First-principles data

r2SCAN+DMFT at 600 K with a fixed double counting run on tetragonal MnZn2Ga (P4/mmm) finished: proportion of states on the magnetic ions at the poorer edge of the DMFT band gap, defined as 0 if the gap is absent or set by a broad band = 0.00 %
PBEsol+DMFT at 600 K with a fixed double counting run on trigonal YNb3Fe8 (P3m1), double counting: fixed, bands: pbesol, kelvin: 600 finished: proportion of states on the magnetic ions at the poorer edge of the DMFT band gap, defined as 0 if the gap is absent or set by a broad band = 0.00 %
PBEsol+DMFT at 600 K run on Ti4V3N8 (R-3m), double counting: following, bands: pbesol, kelvin: 600 finished: proportion of states on the magnetic ions at the poorer edge of the DMFT band gap, defined as 0 if the gap is absent or set by a broad band = 0.00 %
r2SCAN+DMFT at 600 K with U = 6.9 eV, J = 0.88 eV and a fixed double counting run on cubic V6IrSi (Pm-3), u: 6.9, j: 0.88, double counting: fixed, bands: r2scan, kelvin: 600 finished: proportion of states on the magnetic ions at the poorer edge of the DMFT band gap, defined as 0 if the gap is absent or set by a broad band = 0.00 %
PBEsol+DMFT at 600 K with a fixed double counting run on monoclinic CoAlSi (P21/m) finished: proportion of states on the magnetic ions at the poorer edge of the DMFT band gap, defined as 0 if the gap is absent or set by a broad band = 0.00 %
r2SCAN+DMFT at 600 K with J = 0.64 eV and a fixed double counting run on cubic CoSe2, j: 0.64, double counting: fixed, bands: r2scan, kelvin: 600 finished: proportion of states on the magnetic ions at the poorer edge of the DMFT band gap, defined as 0 if the gap is absent or set by a broad band = 0.00 %
PBEsol+DMFT at 600 K run on Ba5LaRu2Nb8O30 (P4/m), double counting: following, bands: pbesol, kelvin: 600 finished: proportion of states on the magnetic ions at the poorer edge of the DMFT band gap, defined as 0 if the gap is absent or set by a broad band = 0.00 %
r2SCAN+DMFT at 600 K run on orthorhombic YNiO3 finished: proportion of states on the magnetic ions at the poorer edge of the DMFT band gap, defined as 0 if the gap is absent or set by a broad band = 0.00 %
PBEsol+DMFT at 600 K with J = 0.94 eV and a fixed double counting run on tetragonal CaLa3Fe2Ti2P2N6 (P4mm), j: 0.94, double counting: fixed, bands: pbesol, kelvin: 600 finished: proportion of states on the magnetic ions at the poorer edge of the DMFT band gap, defined as 0 if the gap is absent or set by a broad band = 0.00 %
PBEsol+DMFT at 600 K with a fixed double counting run on orthorhombic LiMnPo2 (Pnnm), double counting: fixed, kelvin: 600 finished: proportion of states on the magnetic ions at the poorer edge of the DMFT band gap, defined as 0 if the gap is absent or set by a broad band = 0.00 %
r2SCAN+DMFT at 600 K with a fixed double counting run on orthorhombic Mn6C (Cmcm) finished: proportion of states on the magnetic ions at the poorer edge of the DMFT band gap, defined as 0 if the gap is absent or set by a broad band = 0.00 %, site-averaged persistent magnetic moment μ_Mn in DMFT = 1.89 μB
r2SCAN+DMFT at 600 K with a fixed double counting run on Fe5Al6 (I4/mmm), double counting: fixed, kelvin: 600 finished: proportion of states on the magnetic ions at the poorer edge of the DMFT band gap, defined as 0 if the gap is absent or set by a broad band = 0.00 %
PBEsol+DMFT at 600 K with a fixed double counting run on hexagonal Cs2Ti2NbTe5 (P-6m2) finished: proportion of states on the magnetic ions at the poorer edge of the DMFT band gap, defined as 0 if the gap is absent or set by a broad band = 0.00 %
r2SCAN+DMFT at 600 K with a fixed double counting run on orthorhombic MnP2 (Pnnm), double counting: fixed, bands: r2scan, kelvin: 600 finished: proportion of states on the magnetic ions at the poorer edge of the DMFT band gap, defined as 0 if the gap is absent or set by a broad band = 0.00 %
PBEsol+DMFT at 600 K with a fixed double counting run on Ni5Pt7 (P4/mmm), double counting: fixed, bands: pbesol, kelvin: 600 finished: proportion of states on the magnetic ions at the poorer edge of the DMFT band gap, defined as 0 if the gap is absent or set by a broad band = 0.00 %
PBEsol+DMFT at 600 K with a fixed double counting run on tetragonal K2Fe5Se5 (I4/m) finished: proportion of states on the magnetic ions at the poorer edge of the DMFT band gap, defined as 0 if the gap is absent or set by a broad band = 0.00 %, site-averaged persistent magnetic moment μ_Fe in DMFT = 2.80 μB
r2SCAN+DMFT at 600 K with a fixed double counting run on FeCo7 (Fm-3m) finished: proportion of states on the magnetic ions at the poorer edge of the DMFT band gap, defined as 0 if the gap is absent or set by a broad band = 0.00 %, site-averaged persistent magnetic moment μ_Fe in DMFT = 1.70 μB
r2SCAN+DMFT at 600 K with a fixed double counting run on orthorhombic Mn3FeGe2 (Ibam) finished: proportion of states on the magnetic ions at the poorer edge of the DMFT band gap, defined as 0 if the gap is absent or set by a broad band = 0.00 %
PBEsol+DMFT at 600 K with a fixed double counting run on trigonal MnCoGa (P3m1), double counting: fixed, bands: pbesol, kelvin: 600 finished: proportion of states on the magnetic ions at the poorer edge of the DMFT band gap, defined as 0 if the gap is absent or set by a broad band = 0.00 %
PBEsol+DMFT at 600 K with a fixed double counting run on cubic FePdAl2 (Fm-3m), double counting: fixed, bands: pbesol, kelvin: 600 finished: proportion of states on the magnetic ions at the poorer edge of the DMFT band gap, defined as 0 if the gap is absent or set by a broad band = 0.00 %
r2SCAN+DMFT at 600 K with a fixed double counting run on L10 MnIr (P4/mmm) finished: proportion of states on the magnetic ions at the poorer edge of the DMFT band gap, defined as 0 if the gap is absent or set by a broad band = 0.00 %, site-averaged persistent magnetic moment μ_Mn in DMFT = 2.34 μB
r2SCAN+DMFT at 600 K with a fixed double counting run on hexagonal ZrMn6Sn6 (P6/mmm) finished: proportion of states on the magnetic ions at the poorer edge of the DMFT band gap, defined as 0 if the gap is absent or set by a broad band = 0.00 %, site-averaged persistent magnetic moment μ_Mn in DMFT = 2.87 μB
PBEsol+DMFT at 600 K with U = 7 eV and a fixed double counting run on Ni2Pd3 (I4/mmm), u: 7.0, double counting: fixed, kelvin: 600 finished: proportion of states on the magnetic ions at the poorer edge of the DMFT band gap, defined as 0 if the gap is absent or set by a broad band = 0.00 %
r2SCAN+DMFT at 600 K run on monoclinic RuWO4 (P21), double counting: following, bands: r2scan, kelvin: 600 finished: proportion of states on the magnetic ions at the poorer edge of the DMFT band gap, defined as 0 if the gap is absent or set by a broad band = 0.00 %